First-principles data

Task: estimate the LDA (VWN) result for Fe2Co2PdNi3 in Pmm2 (remark: another spin order may be lower).
Answer: magnetic moment 10.95 μB/formula unit

Q: What does r2SCAN meta-GGA give for AlScY in P6_3/mmc (remark: the magnetic order is undecided)?
A: The net magnetic moment per formula unit is 0.61 μB.

Q: What does r2SCAN meta-GGA give for EuRe2Os2B4 in P-4?
A: The magnetic moment is 6.96 μB per formula unit.

Q: What does r2SCAN meta-GGA give for Sc3Pt3Sn2 in P63/mcm?
A: The magnetic moment per formula unit is 0.00 μB.